First-principles data

r2SCAN+rVV10 run on monoclinic Tb3HfS6 (P21/m) finished: conventional cell volume (Z = 2) = 409.0 Å³
r2SCAN run on ScF3 (P6322) finished: unit-cell volume (8 atoms) = 109.0 Å³
PET-OMat-S+D3(BJ) (machine-learned potential) run on orthorhombic InAl3As4 (Amm2) finished: unit cell volume = 385.5 Å³, number of formula units Z = 2
PBE run on tetragonal Sc2ZnSn (P4/mmm) finished: cell volume V = 82.81 Å³, number of formula units Z = 1, volume per atom = 20.70 Å³
PET-OMAD-S (machine-learned potential) run on trigonal B3AlAsSb3 (P3m1) finished: unit cell volume (Z = 1) = 151.4 Å³, volume per atom = 18.92 Å³
SevenNet-l3i5 (machine-learned potential) run on TiAlO3 (R3c) finished: cell volume V (hexagonal axes, Z = 6) = 292.0 Å³
r2SCAN run on cubic MnFe3 (Pm-3n) finished: volume of the unit cell (8 atoms) = 97.68 Å³
r2SCAN+rVV10 run on Zn2SI2 (P3m1) finished: unit cell volume (5 atoms) = 139.0 Å³
PET-OMat-S (machine-learned potential) run on tetragonal Sr2PtPd3Al4 (P-4m2) finished: volume of the conventional unit cell (Z = 1) = 204.1 Å³, volume per atom = 20.41 Å³
PET-MAD-S 1.6 (machine-learned potential) run on trigonal Cd3SeTe2 (P3m1) finished: cell volume (Z = 1) = 198.4 Å³
HSE06 run on tetragonal SrCuGe3 (I4mm) finished: unit cell volume (Z = 2) = 201.7 Å³, volume per atom = 20.17 Å³
r2SCAN run on akermanite dicalcium magnesium disilicate finished: cell volume = 304.8 Å³, number of atoms in the cell = 24